the learned potential PET-MAD, at its own relaxed structure and not DFT's gives rhombohedral As$_{5}$NbTi$_{3}$ (#160) a MLIP-relaxed volume of 18.34 Å³ per atom, a formation energy from a machine learning potential at its own optimized geometries of -0.811 eV/atom and a formation energy with respect to competing phases, with relaxations and energies from the same ML interatomic potential of 107 meV atom⁻¹.